Calculated properties

## Ti₂V₂O₇ (C2/m)
r²SCAN+U results
mean atomic volume: 12.1 A^3/atom

## Sc₂GaP (Cmcm), (111) slab
r²SCAN+rVV10 results
work function φ: 4.04 eV

## SrGaAlSe4 (P4/nbm), (101) surface, 7.2 Å film
DFT-PBEsol results
surface ionization potential: 5.67 eV

## orthorhombic MgSiN₂ (120)/orthorhombic ScAlN₂ (100) [wurtzite (11-20)], coincidence cell 2
r²SCAN+rVV10 with HSE06 band edges results
band offset VBM(film) − VBM(substrate): 0.778 eV
band offset CBM(film) − CBM(substrate): 2.16 eV

## Hf₃ZrSb₂As₂ (P-3m1), 20% unlike-species pairs, P-3m1 ordering
DFT-r2SCAN results
D_calc: 9.715 g/cm3
average nearest-neighbor distance ⟨d_NN⟩: 2.727 Å
lattice parameter a: 3.907 Å
lattice parameter c: 26.38 Å

## Ti8C3ON3 (R-3m)
DFT-r2SCAN results
V_zz(C): 0.25 ×10²¹ V/m²
η_Q(C): 0.56
V_zz(O): 0.59 ×10²¹ V/m²
η_Q(O): 0.00
magnitude of the O quadrupole coupling constant: 0.363 MHz
highest nuclear quadrupole resonance frequency of oxygen: 0.109 MHz

## 2D heterostructure WTe₂/MoTe₂
r²SCAN+rVV10 results
binding energy E_b: 17.11 meV/Å²
interlayer distance: 3.897 Å
interface dipole: -0.048 eV

## Zr₂ZnAl (I4/mmm), (100) slab, 8.6 Å slab
DFT-PBEsol results
surface energy per unit area: 1.72 J/m²

## In₅NP₃As (R3m)
MACE-MPA-0 (machine-learned potential) results
lowest optical phonon frequency at Γ (imaginary shown as negative): 34.56 1/cm

## SmCoSi (P4/nmm)
DFT-r2SCAN results
Bader volume averaged over Sm sites: 20.7 Å³
Bader volume averaged over Co sites: 13.5 Å³
Bader volume averaged over Si sites: 20.8 Å³

## Na₂CeVF₈ (P2/m)
r²SCAN+U results
magnitude of the V quadrupole coupling constant: 11.3 MHz
highest nuclear quadrupole resonance frequency of vanadium: 2.37 MHz

## Mg6PdCu (I4/mmm)
DFT-r2SCAN results
hyperbolic window width: 0.00 eV
average interband ε₂ between 800 and 2500 nm: 35